Formula  Symmetry  Case  Method  Result
Ti2BiSb3  Fmm2  -0.5% biaxial strain in the (001) plane  HSEsol  electronic DOS in a window of about ±0.2 eV centered on the Fermi energy 0.210 states/eV per atom
CoPdSi2  P4mm  -  DFT (PBEsol)  electronic DOS in a window of about ±0.2 eV centered on the Fermi energy 0.513 states/eV per atom; ⟨v_F⟩ 3.409 10⁵ m/s; G_VRH 51.34 GPa; aggregate Young's modulus Y (VRH) 141.4 GPa; elastic modulus C11 209.2 GPa; elastic modulus C12 202.3 GPa
UCo5Si3  P4/mmm  -  AM05  electronic DOS in a window of about ±0.2 eV centered on the Fermi energy 1.938 states/eV per atom; DOS spin polarization near E_F -4.20 %; maximum site-projected spin moment 0.543 μB
Ta4Nb3W  P4/mmm  +0.8% uniaxial strain along [100]  DFT (PBEsol)  electronic DOS in a window of about ±0.2 eV centered on the Fermi energy 1.225 states/eV per atom; strain energy 0.655 meV/atom; uniaxial tensile stress (negative in compression) 1.538 GPa